Within HSEsol, Fe7Ni [No. 229] is found to have a net magnetic moment of 20.69 μB/formula unit.
Within r2SCAN+rVV10, C15H9BrMnN3O3 [No. 2] is found to have a net magnetic moment of 0.00 μB/formula unit.